Calculated properties

DFT (LDA) run on Al2Mo3O12 [P21/c] finished: V/N = 14.5 Å3/atom
r²SCAN+rVV10 run on rhombohedral ordered MgTe0.5S0.5 [R3m] finished: D_calc = 3.14 g cm⁻³, energy above the convex hull of competing phases = 97 meV/atom, cohesion energy = 3.57 eV/atom
DFT-r2SCAN run on triclinic K2CaSi4O10 [P-1] finished: E above hull = 0.0 meV/atom, cohesion energy = 5.96 eV/atom, D_calc = 2.51 g cm⁻³
DFT-HSE06 run on CuGa(Te0.104Se0.896)2 [I-42d], randomly substituted solid solution finished: theoretical energy band gap = 1.34 eV
DFT-r2SCAN run on tetragonal Zr2VAg [P4/mmm] finished: heat of formation = -0.02 eV/atom
DFT-PBEsol run on orthorhombic Sc2ZrNiAu2Al3(010) surface [Amm2], 12.5 Å thick finished: vacuum work function = 3.85 eV
DFT-r2SCAN run on rhombohedral Mn2Fe3Pt3 [R-3m], at the lattice parameters of Mn2Fe3Co3 finished: magnetic moment = 2.07 μ_B/atom
DFT-r2SCAN run on orthorhombic Y2CuGa3 [Fmmm] finished: imaginary part of the interband dielectric function at 0.5 eV = 56, imaginary part of the interband dielectric function at 0.75 eV = 22, imaginary part of the interband dielectric function at 1 eV = 18, imaginary part of the interband dielectric function at 1.25 eV = 16, imaginary part of the interband dielectric function at 1.5 eV = 21, imaginary part of the interband dielectric function at 2 eV = 12